First-principles data

vdW-DF2 gives a neutral Ni-on-Mg antisite (next to 10 Mg, 1 Ni and 1 Sn) in Mg14NiSn (P-6m2) (32-atom cell, from the pure elements) (remark: doubtful: it includes the strain energy of another functional's geometry) a formation energy E_f of -0.19 eV.

DFT (PBEsol) predicts that V(Si)⁰ in tetragonal SrMo₂Si₂C (P4/mmm, no. 123) (24-atom cell, from the pure elements) has a formation energy E_f of 2.20 eV.